strontium cyanate [R3c, No. 161]; r²SCAN; electron density-of-states effective mass 7.3 m_e; N_c at room temperature 5e+20 per cm³; gap to the next-higher conduction band 0.00 eV; m_h 4.3 m_e; m_dh* 14 m_e; effective valence band density of states (300 K) 1.3e+21 per cm³
AgBiF4 [I41md, No. 109]; r²SCAN; electron density-of-states effective mass 9.3 m_e; N_c at room temperature 7.1e+20 per cm³; gap to the next-higher conduction band 0.37 eV; m_h 13 m_e; m_dh* 17 m_e; effective valence band density of states (300 K) 1.7e+21 per cm³
Br6NaRbTc [P-31c, No. 163]; r²SCAN+rVV10; electron density-of-states effective mass 8.7 m_e; N_c at room temperature 6.4e+20 per cm³; ΔE to next CB (same spin) 0.00 eV; m_h 14 m_e; m_dh* 11 m_e; effective valence band density of states (300 K) 8.7e+20 per cm³
C4Fe3O12Tl [C2, No. 5]; r²SCAN+U; electron density-of-states effective mass 7.4 m_e; N_c at room temperature 5e+20 per cm³; ΔE to next CB (same spin) 0.07 eV; m_h 45 m_e; m_dh* 15 m_e; effective valence band density of states (300 K) 1.4e+21 per cm³
Sb2ScSe6Tl3 [C2/m, No. 12]; r²SCAN+rVV10; electron density-of-states effective mass 0.58 m_e; N_c at room temperature 1.1e+19 per cm³; gap to the next-higher conduction band 0.70 eV; m_h 0.75 m_e; m_dh* 0.89 m_e; effective valence band density of states (300 K) 2.1e+19 per cm³
SrFe(PO4)F2 [P21/c]; r²SCAN+U; electron density-of-states effective mass 26 m_e; N_c at room temperature 3.3e+21 per cm³; ΔE to next CB (same spin) 0.00 eV; m_h 5.2 m_e; m_dh* 4.8 m_e; effective valence band density of states (300 K) 2.6e+20 per cm³
CaGd2Te4 [P2/m, No. 10]; r²SCAN+rVV10; electron density-of-states effective mass 0.61 m_e; N_c at room temperature 1.2e+19 per cm³; ΔE to next CB (same spin) 0.10 eV; m_h 0.71 m_e; m_dh* 0.99 m_e; effective valence band density of states (300 K) 2.5e+19 per cm³
InPt2SbZr2 [I-42d, No. 122]; r²SCAN; electron density-of-states effective mass 2.2 m_e; N_c at room temperature 8.3e+19 per cm³; gap to the next-higher conduction band 0.00 eV; m_h 1.1 m_e; m_dh* 3.0 m_e; effective valence band density of states (300 K) 1.3e+20 per cm³
RbLa(NH2)4 [C2/c]; r²SCAN; electron density-of-states effective mass 0.50 m_e; N_c at room temperature 8.9e+18 per cm³; gap to the next-higher conduction band 1.33 eV; m_h 3.4 m_e; m_dh* 3.1 m_e; effective valence band density of states (300 K) 1.4e+20 per cm³
Li2PdTeO6 [Pnn2]; r²SCAN; electron density-of-states effective mass 9.0 m_e; N_c at room temperature 6.7e+20 per cm³; gap to the next-higher conduction band 0.00 eV; m_h 5.6 m_e; m_dh* 7.0 m_e; effective valence band density of states (300 K) 4.7e+20 per cm³
AsLi2NPu [I4/mcm, No. 140]; r²SCAN; electron density-of-states effective mass 1.3 m_e; N_c at room temperature 3.6e+19 per cm³; ΔE to next CB (same spin) 0.25 eV; m_h 0.69 m_e; m_dh* 1.9 m_e; effective valence band density of states (300 K) 6.6e+19 per cm³
C42H22N8O2 [C2, No. 5]; r²SCAN+rVV10; electron density-of-states effective mass 2.9 m_e; N_c at room temperature 1.3e+20 per cm³; gap to the next-higher conduction band 0.06 eV; m_dh* 11 m_e; effective valence band density of states (300 K) 9.6e+20 per cm³; energy separation ΔE to the next valence band 0.28 eV